First-principles data

- Ti3CrC2N2 [P-6m2, no. 187]: PBEsol unit cell volume (8 atoms) 77.14 Å³
- AlGaZn2 [C2/m, no. 12]: PBEsol unit cell volume 123.3 Å³, number of atoms in the cell 8